WC predicts that trigonal AlAgCo2 in P3m1 (remark: another spin order may be lower) has a total spin moment of 3.18 μB per formula unit.
LDA+U predicts that tetragonal Rh2TbGe2 in I4/mmm (remark: other calculations of this phase find no net moment) has a total spin moment of 6.20 μB per formula unit.
r²SCAN gives hexagonal Sn3Ba in P63/mmc a total spin moment of 0.00 μB per formula unit.
r²SCAN gives monoclinic Cd2CuK3F9 in C2/m a total spin moment of 0.00 μB per formula unit.
BEEF-vdW predicts that hexagonal caesium manganese bromide (CsMnBr3) in P63/mmc (remark: not the ground state) has a total spin moment of 5.0 μB per formula unit.
r²SCAN gives monoclinic PuRb3F7 in Cm a total spin moment of 4.00 μB per formula unit.
r²SCAN predicts that tetragonal Ti5Ge3 in I4/mcm has a total spin moment of 0.00 μB per formula unit.
r2SCAN+U gives cubic MoMn2O4 in Fd-3m a total spin moment of 8.00 μB per formula unit.
r2SCAN+U predicts that orthorhombic Mn4La2Ba2O11 in Cmmm has a total spin moment of 0.00 μB per formula unit.
r²SCAN predicts that hexagonal ScRbO2 in P63/mmc has a total spin moment of 0.00 μB per formula unit.
r²SCAN gives monoclinic ZrNi2Ge in P21/c a total spin moment of 0.00 μB per formula unit.
SCAN gives tetragonal CoTlF3 in P4/mmm a total spin moment of 0.00 μB per formula unit.